Simulation summary

Compound  Symmetry  Method  Result
RbBiOSe  P4/nmm  PBEsol, harmonic  ratio of top to bottom frequency of the first phononic bandgap calculated with PBEsol (set to 1 when there is no gap) 2.63; phonon zero-point energy (ZPE) with the PBEsol functional 25.8 meV per atom; S<sub>vib</sub> (298 K, PBEsol) 177.2 J/(mol K); isochoric heat capacity at T = 298 K from harmonic lattice dynamics (DFT-PBEsol) 93.6 J/(mol K)
AgBiOSe  P4/nmm  PBEsol, harmonic  ratio of top to bottom frequency of the first phononic bandgap calculated with PBEsol (set to 1 when there is no gap) 1.37; phonon zero-point energy (ZPE) with the PBEsol functional 29.5 meV per atom; S<sub>vib</sub> (298 K, PBEsol) 155.6 J/(mol K)
BeZnSn<sub>2</sub>As<sub>4</sub>  I-4  PBEsol, harmonic  ratio of top to bottom frequency of the first phononic bandgap calculated with PBEsol (set to 1 when there is no gap) 1.89; phonon zero-point energy (ZPE) with the PBEsol functional 36.1 meV per atom; S<sub>vib</sub> (298 K, PBEsol) 264.8 J/(mol K)
BeZnSn2Sb4  I-4  PBEsol, harmonic  ratio of top to bottom frequency of the first phononic bandgap calculated with PBEsol (set to 1 when there is no gap) 1.06; phonon zero-point energy (ZPE) with the PBEsol functional 30.1 meV per atom; S<sub>vib</sub> (298 K, PBEsol) 308.0 J/(mol K); isochoric heat capacity at T = 298 K from harmonic lattice dynamics (DFT-PBEsol) 185.6 J/(mol K)